crystal, space group, theory, magnetic moment [μB per formula unit]
CsNaSe, #194, r²SCAN+rVV10, 0.00